Computed values

[r2SCAN+rVV10] Sc2HI3 (space group C2/m, No. 12): states at the Fermi level = 0.21 per eV per atom
[r2SCAN] La3Ag4Sn4 (space group Immm, No. 71): states at the Fermi level = 0.25 per eV per atom